Calculated properties

Within r²SCAN with spin–orbit coupling, La2MgCo2 (Immm, no. 71) is found to have a m_orb(Co) for M ∥ c of 0.067 μ_B. Within r²SCAN+rVV10, Ba2AgHfSe5 (Cmc2_1, no. 36) is found to have a number of 4d electrons per silver atom in filled states of 9.7, an Ag 4d-band center vs. EF (occupied states) of -3.89 eV, a number of 5p electrons per barium atom in filled states of 6.0, a Ba 5p-band center vs. EF (occupied states) of -12.50 eV, a number of 5d electrons per hafnium atom in filled states of 2.6 and a number of 4p electrons per selenium atom in filled states of 4.9. Within r²SCAN+rVV10, CsAgMnTe2 (Cmme, no. 67) is found to have an absolute local spin moment on Mn including SOC of 4.27 μ_B. Within r²SCAN+rVV10, Mg2PdAgGeSb (R3m, no. 160) is found to have an incompressibility of 80 GPa. Within HSE06+D3(BJ), TiMo2TaS8 (P-6m2, no. 187) (+1.6% [1-100] uniaxial strain) is found to have a calculated bandgap energy of 0.0 eV. MgTl2SiTe2Se2 (C2) was studied in r2SCAN meta-GGA, where its density equals 6.020 g/cm^3, its mean nearest-neighbour distance equals 2.657 Å, its lattice parameter a equals 10.66 Å, its b equals 8.534 Å, its lattice parameter c equals 6.731 Å and its lattice angle β of the conventional cell equals 128.1 deg. Within HSE06 hybrid DFT, BaNiPuO6 (P21/c) is found to have a calculated bandgap energy of 2.2 eV. Within r2SCAN meta-GGA, La3Co7Ni2 (R-3m, no. 166) is found to have a logarithmic volume derivative of the magnetic moment of 0.99 and a bulk modulus B of 103 GPa. Within r2SCAN meta-GGA, ordered Hf0.5Ti2.5Fe2 (P4/mmm, no. 123) is found to have a N(EF) of 0.53 per eV per atom. Within r²SCAN+U, CaIn2CrF6 (Pmmn) is found to have an abs(CQ) for In of 195 MHz, a highest-frequency In NQR line of 32.4 MHz, an electric field gradient Vzz at Cr of -2.07 ×10²¹ V/m², an asymmetry parameter of the electric field gradient at Cr of 0.38, an abs(CQ) for Cr of 7.49 MHz and a highest-frequency Cr NQR line of 3.84 MHz. A substitutional O impurity at the N site (ON) in Si2(CN2)N2 (Aea2, no. 41) (Wyckoff position 8b at (0.03, 0.09, 0.06)) was studied in r²SCAN with HSE06 band edges, where its ZPL energy for electron capture by the +1 charge state equals 3.09 eV and its classical barrier height Eb for radiationless electron capture at defect charge +1 equals 0.02 eV. Within mTASK, TaMo3S8 (Imm2) is found to have a DOS within ~0.4 eV of EF of 0.221 states/eV per atom. The (116) surface of K2NiF4-type Rb2MgF4 (I4/mmm) (ending in RbF over half a plane of F and Mg, from the bulk band edges) was studied in HSE06 hybrid DFT, where its conduction band minimum below the vacuum level equals -0.5 eV. Within HSE06 hybrid DFT, the (100) surface of TiGe2O6 (C2/c, no. 15) (terminated by O over Ti, from the bulk band edges) is found to have a VBM depth below vacuum of 9.3 eV. Within r2SCAN meta-GGA, LaAuO3 (P2_1/m, no. 11) (at 300 kelvin) is found to have a lattice contribution to the thermal conductivity of 11 W/(m K), a monoisotopic lattice thermal conductivity of 11 W/(m K), a lattice thermal conductivity at a grain size of 100 nm of 6.3 W/(m K), a thermal diffusivity of the lattice of 5.1 mm²/s, a heat capacity at constant volume (Cv) of 2.12 MJ/(m³ K) and an anharmonic phonon line width in % of frequency (heat-capacity-weighted average) of 1.7. Within SCAN+rVV10, a substitutional Bi impurity at the Se site (BiSe) (site 7 of 7) in a sheet of ordered SnS0.25Se1.75 (substituted fraction x = 1/21) (remark: doubtful: it includes the strain energy of another functional's geometry) is found to have a substitution energy E_sub of 1.9 eV.